First-principles data

When Li3Ag2Cu (Amm2) is calculated with r²SCAN (remark: doubtful: the cell and its end members may not have kept one structure), the enthalpy of mixing ΔH_mix from the Amm2 end members Ag₅Cu and Li₅Cu is -122.6 meV atom⁻¹.